We ran PET-OMat-S (machine-learned potential) on Al5InSb4As2 (Cm, no. 8) and found that its unit cell volume (Z = 2) is 691.1 Å³.